First-principles data

crystal	symmetry	functional	result
CuZnF4	C2/c	DFT (r2SCAN)	square root of the a-axis mean-square displacement of Cu at 298 K 0.086 Å; root mean square displacement (RMSD) of Cu along the crystallographic b axis at 298 K 0.118 Å; rms displacement of Cu along c at 298 K 0.089 Å; square root of the a-axis mean-square displacement of Zn at 298 K 0.084 Å; root mean square displacement (RMSD) of Zn along the crystallographic b axis at 298 K 0.115 Å; rms displacement of Zn along c at 298 K 0.086 Å
YRu2Si2	I4/mmm	DFT (r2SCAN)	rms displacement of Y along c at 298 K 0.078 Å; square root of the mean-square displacement (MSD) of Y along an axis normal to c at 298 K 0.078 Å; rms displacement of Ru along c at 298 K 0.067 Å; square root of the mean-square displacement (MSD) of Ru along an axis normal to c at 298 K 0.054 Å; rms displacement of Si along c at 298 K 0.070 Å; square root of the mean-square displacement (MSD) of Si along an axis normal to c at 298 K 0.064 Å
AuAgP3	No. 12	DFT (r2SCAN)	square root of the a-axis mean-square displacement of P at 298 K 0.088 Å; root mean square displacement (RMSD) of P along the crystallographic b axis at 298 K 0.097 Å; rms displacement of P along c at 298 K 0.091 Å
Cu4Y4K2Se9	No. 12	DFT (r2SCAN)	square root of the a-axis mean-square displacement of K at 298 K 0.143 Å; root mean square displacement (RMSD) of K along the crystallographic b axis at 298 K 0.129 Å; rms displacement of K along c at 298 K 0.171 Å; square root of the a-axis mean-square displacement of Y at 298 K 0.097 Å; root mean square displacement (RMSD) of Y along the crystallographic b axis at 298 K 0.086 Å; rms displacement of Y along c at 298 K 0.092 Å
BaLaCuSe2S	Cmcm	r²SCAN+rVV10	square root of the a-axis mean-square displacement of S at 298 K 0.095 Å; root mean square displacement (RMSD) of S along the crystallographic b axis at 298 K 0.099 Å; rms displacement of S along c at 298 K 0.082 Å
barium disulfide	No. 140	r²SCAN+rVV10	rms displacement of Ba along c at 298 K 0.099 Å; square root of the mean-square displacement (MSD) of Ba along an axis normal to c at 298 K 0.110 Å; rms displacement of S along c at 298 K 0.118 Å; square root of the mean-square displacement (MSD) of S along an axis normal to c at 298 K 0.116 Å
Fe2CuAgO4	No. 187	r²SCAN+U	rms displacement of O along c at 298 K 0.070 Å; square root of the mean-square displacement (MSD) of O along an axis normal to c at 298 K 0.079 Å
PdNa2Se2	No. 36	DFT (r2SCAN)	square root of the a-axis mean-square displacement of Na at 298 K 0.159 Å; root mean square displacement (RMSD) of Na along the crystallographic b axis at 298 K 0.142 Å; rms displacement of Na along c at 298 K 0.166 Å; square root of the a-axis mean-square displacement of Pd at 298 K 0.088 Å; root mean square displacement (RMSD) of Pd along the crystallographic b axis at 298 K 0.110 Å; rms displacement of Pd along c at 298 K 0.106 Å
Er3LaS6	No. 11	DFT (r2SCAN)	square root of the a-axis mean-square displacement of S at 298 K 0.086 Å; root mean square displacement (RMSD) of S along the crystallographic b axis at 298 K 0.086 Å; rms displacement of S along c at 298 K 0.085 Å
ordered Mg0.75Zn0.25V2O4	No. 5	r²SCAN+U	square root of the a-axis mean-square displacement of Mg at 298 K 0.070 Å; root mean square displacement (RMSD) of Mg along the crystallographic b axis at 298 K 0.070 Å; rms displacement of Mg along c at 298 K 0.071 Å; square root of the a-axis mean-square displacement of Zn at 298 K 0.071 Å; root mean square displacement (RMSD) of Zn along the crystallographic b axis at 298 K 0.071 Å; rms displacement of Zn along c at 298 K 0.072 Å
Cs2HPO4·2H2O	No. 14	DFT (r2SCAN)	square root of the a-axis mean-square displacement of Cs at 298 K 0.173 Å; root mean square displacement (RMSD) of Cs along the crystallographic b axis at 298 K 0.148 Å; rms displacement of Cs along c at 298 K 0.174 Å; square root of the a-axis mean-square displacement of H at 298 K 0.195 Å; root mean square displacement (RMSD) of H along the crystallographic b axis at 298 K 0.185 Å; rms displacement of H along c at 298 K 0.201 Å
VMg2F6	No. 136	r²SCAN+U	rms displacement of Mg along c at 298 K 0.072 Å; square root of the mean-square displacement (MSD) of Mg along an axis normal to c at 298 K 0.081 Å; rms displacement of V along c at 298 K 0.067 Å; square root of the mean-square displacement (MSD) of V along an axis normal to c at 298 K 0.074 Å; rms displacement of F along c at 298 K 0.085 Å; square root of the mean-square displacement (MSD) of F along an axis normal to c at 298 K 0.101 Å
InCuTeS	No. 24	r²SCAN+rVV10	square root of the a-axis mean-square displacement of Te at 298 K 0.111 Å; root mean square displacement (RMSD) of Te along the crystallographic b axis at 298 K 0.104 Å; rms displacement of Te along c at 298 K 0.107 Å; square root of the a-axis mean-square displacement of S at 298 K 0.106 Å; root mean square displacement (RMSD) of S along the crystallographic b axis at 298 K 0.107 Å; rms displacement of S along c at 298 K 0.109 Å
olivine-type Mg2GeS4	-	DFT (r2SCAN)	square root of the a-axis mean-square displacement of S at 298 K 0.096 Å; root mean square displacement (RMSD) of S along the crystallographic b axis at 298 K 0.097 Å; rms displacement of S along c at 298 K 0.088 Å
zinc dibromide	No. 142	r²SCAN+rVV10	rms displacement of Zn along c at 298 K 0.152 Å; square root of the mean-square displacement (MSD) of Zn along an axis normal to c at 298 K 0.157 Å; rms displacement of Br along c at 298 K 0.160 Å; square root of the mean-square displacement (MSD) of Br along an axis normal to c at 298 K 0.163 Å
Cr2MnNa2Se6	No. 12	DFT (r2SCAN)	square root of the a-axis mean-square displacement of Na at 298 K 0.154 Å; root mean square displacement (RMSD) of Na along the crystallographic b axis at 298 K 0.157 Å; rms displacement of Na along c at 298 K 0.134 Å; square root of the a-axis mean-square displacement of Mn at 298 K 0.082 Å; root mean square displacement (RMSD) of Mn along the crystallographic b axis at 298 K 0.081 Å; rms displacement of Mn along c at 298 K 0.106 Å